Calculated properties

SnPtS2Se2 [P3m1, no. 156]; DFT-LDA; unit cell volume 122.7 Å³; number of atoms in the cell 6
GaAs [C2/m]; DFT-LDA; volume of the unit cell 179.9 Å³; number of atoms in the cell 8; volume per atom 22.48 Å³